{"formula": "Sb2SeSI2", "sg": "Pm, #6", "xc": "r2SCAN+rVV10", "energy above the convex hull [meV atom⁻¹]": 34, "cohesive energy per atom [eV/atom]": 2.72, "density ρ [g/cm³]": 5.17, "formation energy per atom including spin-orbit coupling [eV/atom]": -0.325}
{"formula": "MgRu5", "sg": "Pbcm", "xc": "r2SCAN meta-GGA", "remark": "the magnetic order is undecided", "maximum local magnetic moment [μB]": 0.39, "saturation magnetisation μ_0M_s [T]": 0.02, "Fermi-level spin polarization magnitude [%]": 2, "magnetic energy difference ΔE = E_other − E_FM (lowest-energy other order) [meV per magnetic atom]": 0.0}
{"formula": "strontium calcium antimonide SrCa2Sb2", "sg": "P-3m1, #164", "xc": "DD-r2SCANH", "computed band gap E_g [eV]": 2.1}
{"formula": "barium aluminum niobium oxide Ba2AlNbO6", "sg": "Fm-3m, #225", "case": "Ti_{Nb} defect", "xc": "r2SCAN with HSE06 band edges", "unpaired-electron count n_unp at a net charge of +1": 0.00, "unpaired-electron count n_unp at a net charge of 0": 1, "unpaired-electron count n_unp at a net charge of -1": 0.00}
{"formula": "silver aluminum selenide AgAlSe2", "sg": "P-4m2, #115", "xc": "r2SCAN meta-GGA", "density ρ [g/cm³]": 4.953, "average nearest-neighbour interatomic distance [Å]": 2.471, "expt.": "AgAlSe2 (chalcopyrite, I-42d): density 5.07 g/cm³ (X-ray)"}
{"formula": "lanthanum scandium oxide LaSc3O6", "sg": "R3, #146", "xc": "DFT (PBEsol)", "softest optical mode frequency at q = 0 (negative if unstable) [cm-1]": 115.6, "relative permittivity ε_r (electronic contribution, averaged over directions)": 4.915, "isotropically averaged refractive index n(λ → ∞)": 2.217, "n_e − n_o": -0.081}
{"formula": "Ag on Cd2SeTe(001)", "xc": "r2SCAN with HSE06 band edges", "remark": "this method failed a lab check: a barrier's change between two contacts on one III–V crystal; this method failed a lab check: a barrier's change between two nitrides or other such compounds on Si or Ge", "E_c − E_F at the interface [eV]": 0.0863, "E_F − E_v at the interface [eV]": 1.01}
{"formula": "Cs2H2FI3", "sg": "Fmm2, #42", "xc": "HSE06 hybrid DFT", "density ρ [g/cm³]": 3.375, "average nearest-neighbour interatomic distance [Å]": 2.225, "length of lattice vector a [Å]": 9.761, "unit-cell parameter b [Å]": 11.55, "unit-cell parameter c [Å]": 11.66, "mean radius of the first coordination shell around the iodine site [Å]": 2.059}
{"formula": "ScAg3Sb2", "sg": "P4mm", "xc": "r2SCAN+rVV10", "magnetization M [μB/atom]": 0.0}
{"formula": "indium aluminum antimonide In2AlSb3", "sg": "I-4m2, #119", "case": "at 600 K", "xc": "r2SCAN+rVV10", "lattice thermal conductivity (k_L) [W m-1 K-1]": 4.8, "κ_L (isotopically pure) [W m-1 K-1]": 4.8, "lattice thermal conductivity at a grain size of 100 nm [W m-1 K-1]": 2.5, "thermal diffusivity of the lattice [mm²/s]": 3.9, "isochoric heat capacity per unit volume [MJ/(m³ K)]": 1.25, "heat-capacity-weighted anharmonic linewidth (% of frequency)": 2.0}
{"formula": "KNa11BiNb3O16", "sg": "Cm, #8", "case": "(0 1 0) face", "xc": "r2SCAN meta-GGA", "specific surface energy [J m⁻²]": 0.6}
{"formula": "BeCdGe2P4", "sg": "I-4", "xc": "r2SCAN meta-GGA", "energy above the convex hull [meV atom⁻¹]": 44, "cohesive energy per atom [eV/atom]": 3.48, "density ρ [g/cm³]": 4.08}
{"formula": "Hg2O(NO3)", "sg": "P21/c", "xc": "r2SCAN+rVV10", "energy above the convex hull [meV atom⁻¹]": 0.0, "cohesive energy per atom [eV/atom]": 2.95, "density ρ [g/cm³]": 7.75, "formation energy per atom including spin-orbit coupling [eV/atom]": -0.423}
{"formula": "alpha-GeS", "case": "at 300 K", "xc": "r2SCAN+rVV10", "median v_g of heat-carrying phonons along the κ_max direction [km s⁻¹]": 1.9, "τ_median of heat carriers along the axis of largest κ [ps]": 9.8}
{"formula": "orthorhombic InGaN2(010) [wurtzite (10-10)] on orthorhombic AlInN2(010) [wurtzite (10-10)]", "xc": "r2SCAN+rVV10 with HSE06 band edges", "valence-band offset (InGaN2 minus AlInN2) [eV]": 0.36, "conduction-band offset (InGaN2 minus AlInN2) [eV]": -0.56}
{"formula": "Ti4C2SbTe", "sg": "P-6m2, #187", "xc": "rVV10", "volume per atom [Å3/atom]": 15}
{"formula": "Ag2HgSnTe4", "sg": "I-42m", "xc": "r2SCAN+rVV10", "closest Ag–Te contact distance [Å]": 2.75, "closest Sn–Te contact distance [Å]": 2.79, "closest Hg–Te contact distance [Å]": 2.85}
{"formula": "Na5WO4N", "sg": "Cmc2_1, #36", "case": "free holes", "xc": "r2SCAN + SOC", "remark": "The holes are so heavy that they may hop rather than move in bands, which the calculation assumes", "thermoelectric power at 600 K and a carrier density of 1e+18 cm⁻³ [uV/K]": 880, "thermoelectric power at 600 K and a carrier density of 1e+19 cm⁻³ [uV/K]": 681, "thermoelectric power at 600 K and a carrier density of 1e+20 cm⁻³ [uV/K]": 483, "thermoelectric power at 600 K and a carrier density of 1e+21 cm⁻³ [uV/K]": 287}
{"formula": "CaZr4(PO4)6", "sg": "R-3", "xc": "r2SCAN meta-GGA", "shear modulus μ [GPa]": 44.8, "elastic modulus (E) [GPa]": 116, "Poisson's ratio σ": 0.29, "density ρ [g/cm³]": 3.16, "bulk modulus under hydrostatic loading [GPa]": 93.0, "universal anisotropy": 0.58}
{"formula": "Zn-Ga-Al compound Zn3GaAl4", "sg": "P3m1, #156", "xc": "G0W0 from r2SCAN", "G0W0 quasiparticle lifetime of electrons 2 eV above the Fermi level [fs]": 14.2, "electron λ_inel (2 eV, G₀W₀) [nm]": 19.5, "electron λ_inel (5 eV, G₀W₀) [nm]": 4.3, "G0W0 hole lifetime at 2 eV [fs]": 12.2, "inelastic mean free path (IMFP) of 2 eV holes from G₀W₀ [nm]": 14.7}
{"formula": "La-Pt-In compound La3PtIn11", "sg": "P4/mmm, #123", "xc": "r2SCAN meta-GGA", "wavelength of the dip in reflectivity [nm]": 740, "R_min at the reflectivity dip [%]": 67}
{"formula": "LuBi2O4I", "sg": "P4/mmm, #123", "xc": "r2SCAN meta-GGA", "shear modulus μ [GPa]": 42.9, "elastic modulus (E) [GPa]": 108, "Poisson's ratio σ": 0.26, "density ρ [g/cm³]": 8.95, "bulk modulus under hydrostatic loading [GPa]": 68.3, "universal anisotropy": 1.3}
{"formula": "tetragonal Cu2CdSiTe4(110)/orthorhombic Si2CN4(100) interface", "xc": "r2SCAN+rVV10", "separation work [J m⁻²]": 0.45, "smallest cross-interface atomic separation [Å]": 1.91, "interface dipole (ID) [eV]": -0.13}
{"formula": "Sc-Co-Ga compound Sc2Co3Ga", "sg": "R-3m, #166", "case": "at 2.5 GPa", "xc": "HSE03", "softest optical mode frequency at q = 0 (negative if unstable) [cm-1]": 96.91}
{"formula": "Ca2PbCuF8", "sg": "P-1", "xc": "HSE06 hybrid DFT", "computed band gap E_g [eV]": 3.9}
{"formula": "Mo-Ni-Sn compound MoNi12Sn3", "sg": "P4/mmm, #123", "xc": "r2SCAN meta-GGA", "saturation magnetisation μ_0M_s [T]": 0.040, "spin polarisation at the Fermi level [%]": 29}
{"formula": "calcium indium silicide Ca6InSi2", "sg": "Immm, #71", "xc": "r2SCAN meta-GGA", "formation energy from the elements [eV/atom]": -0.5}
{"formula": "rubidium bismuth zinc oxide RbBiZnO3", "sg": "P2_1/m, #11", "xc": "HSE06 hybrid DFT", "computed smallest direct gap [eV]": 3.52, "computed energy gap including spin-orbit interaction [eV]": 3.14, "computed direct band gap with SOC [eV]": 3.28}
{"formula": "barium cobalt oxide BaCoO3", "sg": "Cmcm, #63", "case": "(1 0 0) face, 8.5 Å film", "xc": "r2SCAN+rVV10", "vacuum work function [eV]": 4.8}
{"formula": "Mo-Zn compound MoZn", "sg": "P2_1/m, #11", "xc": "r2SCAN meta-GGA", "4d-projected electron count per Mo site in the occupied bands": 5.5, "occupied Mo 4d band center relative to the Fermi level [eV]": -2.50, "3d-projected electron count per Zn site in the occupied bands": 9.9, "occupied Zn 3d band center relative to the Fermi level [eV]": -7.56}
{"formula": "FeRh9Pt2", "sg": "P4/mmm", "xc": "r2SCAN meta-GGA", "partial DOS of Fe 3d states at E_F per eV and Fe atom": 0.45, "partial DOS of Rh 4d states at E_F per eV and Rh atom": 1.29, "partial DOS of Pt 5d states at E_F per eV and Pt atom": 1.05}
{"formula": "Sr-Mg-Zn compound Sr3Mg3Zn8", "sg": "Immm, #71", "xc": "r2SCAN meta-GGA", "electronic density of states at the Fermi level N(E_F) [per eV per atom]": 0.43}